DFT results

[r2SCAN] Ge5Si3 (Pm, No. 6): unit-cell volume = 173.2 Å³, number of atoms in the cell = 8
[r2SCAN] Ac5GdO8 (P3m1, No. 156): volume of the unit cell = 276.9 Å³, number of atoms in the cell = 14, volume per atom = 19.78 Å³
[r2SCAN] IrCo2NiSi4 (Pm): cell volume (8 atoms) = 98.43 Å³
[r2SCAN+U] Cs4LiNp3O12 (I4/mmm): cell volume V (Z = 2) = 684.8 Å³
[rMS-RPBEl] FeGe (Pm-3m, No. 221): volume of the unit cell (Z = 1) = 23.46 Å³, volume per atom = 11.73 Å³
[PBE] Li6O6Te (R-3, No. 148): cell volume V (hexagonal axes, 39 atoms) = 396.8 Å³, volume per atom = 10.18 Å³
[revPBE+D3] CsBi4Te6 (C2/m): cell volume (Z = 8) = 3146 Å³
[PET-OMAD-S (machine-learned potential)] AlAs2In3P2 (Cmm2, No. 35): cell volume V = 405.8 Å³, number of formula units Z = 2, volume per atom = 25.36 Å³
[PET-OMAD-S (machine-learned potential)] GeIrMoSi (Pmm2, No. 25): unit-cell volume = 166.0 Å³, number of atoms in the cell = 12
[PBEsol] CGe10SiSn4 (Pm, No. 6): unit cell volume (Z = 1) = 377.8 Å³, volume per atom = 23.61 Å³
[revPBE0] Mg2SeTe (P3m1, No. 156): unit cell volume = 121.2 Å³, number of atoms in the cell = 4
[r2SCAN] Co2HfSi (P6_3/mmc, No. 194): volume of the conventional unit cell (8 atoms) = 107.4 Å³
[r2SCAN] CaK2O4Rh (P2/m, No. 10): unit cell volume (Z = 1) = 111.4 Å³
[r2SCAN] C4Ti3W (I4/mmm, No. 139): unit-cell volume (Z = 2) = 161.6 Å³
[r2SCAN] Cs2F4O2U (C2/m, No. 12): cell volume (Z = 2) = 369.0 Å³
[HSE06] MgS3Se2Zn4 (Imm2, No. 44): cell volume = 435.2 Å³, number of formula units Z = 2